crystal	symmetry	theory	result	experiment
Na$_{5}$InO$_{4}$ (sodium indium oxide)	Pmmn, #59	HSE06	calculated minimum vertical gap between the valence and conduction bands 3.31 eV; calculated E$_{g}$ (with SOC) 3.31 eV	-
hafnium oxysulfide	P4/nmm, #129	HSE06	calculated minimum vertical gap between the valence and conduction bands 1.96 eV	-
P$_{3}$TeO$_{9}$	Cc, #9	HSE06	calculated minimum vertical gap between the valence and conduction bands 3.86 eV; calculated E$_{g}$ (with SOC) 2.11 eV	-
Fr$_{2}$Se$_{2}$ (francium selenide)	Immm, #71	r²SCAN+rVV10	calculated minimum vertical gap between the valence and conduction bands 1.60 eV; calculated E$_{g}$ (with SOC) 1.31 eV; calculated E$_{g}$^dir (with SOC) 1.56 eV	-
AlRhZrO5	Pc	r²SCAN	calculated minimum vertical gap between the valence and conduction bands 1.93 eV	-
TlBH4	F-43m	HSE06	calculated minimum vertical gap between the valence and conduction bands 4.83 eV	-
Zn$_{2}$SiSe$_{4}$	I-4, #82	HSE06	calculated minimum vertical gap between the valence and conduction bands 2.82 eV	-
LaAgOTe	P4/nmm	HSE06	calculated minimum vertical gap between the valence and conduction bands 2.40 eV; calculated E$_{g}$ (with SOC) 2.14 eV; calculated E$_{g}$^dir (with SOC) 2.14 eV	-
gamma-copper monobromide	-	revPBE	calculated minimum vertical gap between the valence and conduction bands 0.48 eV	band gap 2.94 eV (cubic, 293 K)
Cu$_{3}$PdSbSe$_{5}$	P2$_{1}$/m, #11	HSE06+D3	calculated minimum vertical gap between the valence and conduction bands 1.16 eV; density 6.57 g/cm³	-
dibarium pyrophosphate	P1, #1	HSE06	calculated minimum vertical gap between the valence and conduction bands 7.32 eV; calculated E$_{g}$ (with SOC) 7.22 eV	-
Rb$_{3}$MoO$_{4}$ (rubidium molybdenum oxide)	Pmn2$_{1}$, #31	r²SCAN+U+rVV10	calculated minimum vertical gap between the valence and conduction bands 1.30 eV	-